{"compound": "VAu2", "space_group": "Cmcm, no. 63", "method": "HSE06+D3", "spin magnetic moment μS on the vanadium atom [μ_B]": 2.31}
{"compound": "VCo3", "space_group": "P63/mmc", "method": "vdW-DF3-opt2", "spin magnetic moment μS on the vanadium atom [μ_B]": 0.00, "spin magnetic moment μS on the cobalt atom [μ_B]": 0.00}